Computed values

- MnFeAu8Zn6 [#139]: PBEsol volume of the conventional unit cell (32 atoms) 487.7 Å³, volume per atom 15.24 Å³
- Ag5BiF8 [C2/m]: SevenNet-0 (machine-learned potential) volume of the conventional unit cell 493.6 Å³, number of formula units Z 2
- K3InSiS4 [#4]: r²SCAN volume of the conventional unit cell (Z = 2) 520.0 Å³
- CrFe2Ni9 [#123]: SevenNet-l3i5 (machine-learned potential) volume of the conventional unit cell (Z = 1) 133.1 Å³
- AuGaSe2 [#72]: rev-vdW-DF2 volume of the conventional unit cell 368.5 Å³, number of formula units Z 4
- Ac2Co2O3Se2 [#139]: r²SCAN volume of the conventional unit cell (Z = 2) 324.9 Å³
- SrCu2SiS4 [#112]: r²SCAN volume of the conventional unit cell (16 atoms) 339.0 Å³
- Al3NP2 [P3m1]: PET-OMat-S (machine-learned potential) volume of the conventional unit cell (6 atoms) 103.1 Å³
- MgRuRhSb [#129]: r2SCAN+rVV10 volume of the conventional unit cell 122.2 Å³, number of atoms in the cell 8, volume per atom 15.28 Å³
- Zr2TaGe2 [#127]: r²SCAN volume of the conventional unit cell (10 atoms) 183.6 Å³, volume per atom 18.36 Å³
- Zr3C [#166]: r²SCAN volume of the conventional unit cell (hexagonal axes, Z = 3) 226.6 Å³
- chalcopyrite ZnSnAs2: MACE-MPA-0 (machine-learned potential) volume of the conventional unit cell (Z = 4) 419.3 Å³, volume per atom 26.21 Å³
- WMo3ReS10 [#8]: rVV10 volume of the conventional unit cell (Z = 2) 553.8 Å³, volume per atom 18.46 Å³
- Gd2SnGe2 [#127]: r²SCAN volume of the conventional unit cell (Z = 2) 237.2 Å³
- Ag2Cu5 [C2/c]: SevenNet-l3i5 (machine-learned potential) volume of the conventional unit cell (28 atoms) 381.9 Å³
- GaN: LDA volume of the conventional unit cell 44.89 Å³, number of formula units Z 2